First-principles data

defect chalcopyrite cadmium gallium sulfide (space group I-4) by r²SCAN -> total magnetic moment 0.00 μB per formula unit
Cs2TaI7 (space group Fm-3m) by r2SCAN+rVV10 -> total magnetic moment 0.00 μB per formula unit